Simulation summary

According to DFT (r2SCAN), AgInMo2O8 (silver indium molybdate) (P-3m1) has a ΔE(VB1–VB2) of 0.00 eV.